Calculated properties

At the HSE06 level, a chlorine substitutional on oxygen in tellurium(IV) oxide (TeO2) (C2/c) (remark: further charges may be stable) shows an ε(+1/-1) − Ev of 2.45 eV and an Ec − ε(+1/-1) of 1.32 eV. According to HSE06, a carbon substitutional on oxygen in cubic lanthanum sesquioxide has an ε(-1/-2) − Ev of 3.73 eV and an Ec − ε(-1/-2) of 1.21 eV. At the r²SCAN+rVV10 with HSE06 band edges level, an oxygen substitutional on bismuth in Ca2BiF (P2_1/c) shows an ε(+1/0) − Ev of 1.00 eV, an Ec − ε(+1/0) of 0.56 eV, an ε(0/-1) − Ev of 1.13 eV and an Ec − ε(0/-1) of 0.43 eV. According to HSE06, Ca on Ti's site in CaTiTeO6 (P312) (remark: further charges may be stable) has an ε(-1/-2) − Ev of 1.75 eV and an Ec − ε(-1/-2) of 2.54 eV.